DFT results

At the Pollmann-Büttner model on r²SCAN+rVV10, with the ions' screening level, CsTlI2 [P4/mmm] shows a direct exciton binding energy including phonon screening of 0.0732 eV and a radius of the direct exciton with lattice screening of 11.5 Å.